Calculated properties

## tetragonal barium copper bismuth arsenide BaCuBiAs (space group I4/mmm), wavelength: 555, thickness: 10
r2SCAN results
red–green coordinate a*: 17
CIE 1976 colour parameter b*: 5
C*: 17
solar absorptivity of a planar surface: 44 %
energy width of the hyperbolic regime: 1.26 eV

## K3AuC14 (space group P2), wavelength: 633, thickness: 10
PBEsol results
red–green coordinate a*: 5
CIE 1976 colour parameter b*: -9
C*: 10
solar absorptivity of a planar surface: 67 %
visible light transmission (VLT) at 10 nm film thickness: 82 %
energy width of the hyperbolic regime: 1.42 eV

## tetragonal strontium titanium oxide Sr2Ti2O5 (space group P42/mmc), wavelength: 633, thickness: 10
r2SCAN results
red–green coordinate a*: 6
CIE 1976 colour parameter b*: -12
C*: 14
solar absorptivity of a planar surface: 67 %
visible light transmission (VLT) at 10 nm film thickness: 94 %
energy width of the hyperbolic regime: 0.52 eV